Simulation summary

r2SCAN shifted to the HSE06 gap + SOC run on K4BiH (Cmcm) finished: refractive index n (λ → ∞) = 2.57, electronic part of the relative permittivity (ε_el) = 6.63, index of refraction at 589 nm = 2.41, long-wavelength birefringence = 0.124, birefringence at 589 nm = 0.410, direct absorption onset at α = 1 μm⁻¹ = 1.19 eV
HSE06 hybrid DFT run on BaPO3 (Fm-3m) finished: calculated energy gap = 2.02 eV
HSE06 hybrid DFT run on BiInMoO6 (P-31c) finished: calculated minimum direct band gap = 1.98 eV, calculated band gap with SOC = 1.53 eV, calculated direct band gap with SOC = 1.90 eV
r2SCAN+rVV10 run on BaSe3 (P21212) finished: electron occupation of the 5p subshell per barium atom = 6.0, occupied Ba 5p band centre relative to the VBM = -12.89 eV, electron occupation of the 4p subshell per selenium atom = 4.5, occupied Se 4p band centre relative to the VBM = -2.63 eV